According to r²SCAN with spin–orbit coupling, mobile holes (h⁺) in Tl2TiF6 (P-3m1) has a Seebeck coefficient α for a doping density of 1e+18/cm³ at 600 K of 803 uV/K, a Seebeck coefficient α for a doping density of 1e+19/cm³ at 600 K of 605 uV/K, a Seebeck coefficient α for a doping density of 1e+20/cm³ at 600 K of 407 uV/K and a Seebeck coefficient α for a doping density of 1e+21/cm³ at 600 K of 213 uV/K. At the HSE06 with spin–orbit coupling level, electron carriers in Mg4Se3S (Pm-3m) shows a Seebeck coefficient α for a doping density of 1e+18/cm³ at 600 K of -453 uV/K, a Seebeck coefficient α for a doping density of 1e+19/cm³ at 600 K of -264 uV/K and a Seebeck coefficient α for a doping density of 1e+20/cm³ at 600 K of -130 uV/K.